| crystal | space group | method | result |
|---|---|---|---|
| hexagonal lanthanum(III) chloride | - | PET-OMAD-S+D3(BJ) (machine-learned potential) | volume of the unit cell (Z = 2) 207.0 Å³ |
| Ba2LuO3(O2) | Cm | r2SCAN | unit cell volume 265.9 Å³; number of atoms in the cell 16; volume per atom 16.62 Å³ |
| LiGeSi7 | P-43m | HSE06 | volume of the unit cell 168.6 Å³; number of formula units Z 1; volume per atom 18.73 Å³ |
| Sn4PbGeSi2 | Cm | HISS | unit cell volume 467.1 Å³; number of formula units Z 2; volume per atom 29.20 Å³ |